DFT results

| formula | symmetry | case | method | remark | result |
|---|---|---|---|---|---|
| amorphous In2O3 | - | Ge on In's site | HSE06 | this method failed its lab check; a learned potential made the glass; only 2 of 6 sites gave a value | σ[ε(+1/-1)] over sites, level referenced to the VBM 0.41 eV |
| TbY₄N₅ | I4/mmm, no. 139 | - | r2SCAN | 4f levels left out | calculated band gap 0.52 eV |
| C2/c ZnSiO3(100) on P21/m HfS3(001) | - | - | r²SCAN+rVV10 with HSE06 band edges | - | valence band lineup (ZnSiO₃ measured from HfS₃) -0.186 eV; conduction band lineup (ZnSiO₃ measured from HfS₃) 3.43 eV |
| β-diplatinum silicide | - | - | HSE06 | - | calculated band gap 0.00 eV |
| Li3DySb2 | P-3m1 | Cr on Li's site, site 2d at 1/3 2/3 0.15, in the growth that favours it most | r²SCAN with HSE06 band edges | - | formation energy E_f of the defect with charge 0 for a Fermi level at the top of the valence band 0.47 eV |
| Sc2V3O8 | C2/m | - | r2SCAN | - | maximum local magnetic moment 1.21 μB; spontaneous magnetization 0.00 T; unsigned degree of spin polarisation at E_F 0.00 %; lowest energy among non-FM spin configurations, referenced to FM -15 meV per magnetic atom |
| TlReOCl₄ | C2/m, no. 12 | - | r²SCAN+rVV10 | - | electron effective mass m* 0.80 m0 |
| Cs₃Rb₃MgF₈ | R-3m, no. 166 | - | r2SCAN | - | electric field gradient (EFG) V_zz at cesium nuclei 16.0 ×10²¹ V/m²; EFG asymmetry parameter η at the Cs site 0.95; modulus of the cesium nuclear quadrupole coupling e²Qq/h 1.33 MHz; Cs NQR frequency ν_NQR (highest line) 0.257 MHz; electric field gradient (EFG) V_zz at rubidium nuclei 9.04 ×10²¹ V/m²; EFG asymmetry parameter η at the Rb site 0.47 |